DFT results

Compound, Space group, Theory, Remark, Result
diamond-cubic germanium, "Fd-3m, cubic", GGA-PBEsol, -, unit cell volume (8 atoms) 182.7 Å³
Cr2O5, Pmmn, rev-vdW-DF2, doubtful, unit cell volume (Z = 2) 178.8 Å³
InAlN₂, "P3m1, trigonal", SevenNet-0 (machine-learned potential), -, volume of the conventional unit cell (4 atoms) 53.21 Å³
Rb2Hg2Te2S, C2/m, r²SCAN+rVV10, -, volume of the conventional unit cell 485.4 Å³; number of formula units Z 2